Simulation summary

LiCaPt$_2$Si$_2$ (space group P$\bar{3}$m1) | r2SCAN meta-GGA | resistivity–mean free path product along the worst axis: 28.5 ×10⁻¹⁶ Ω m²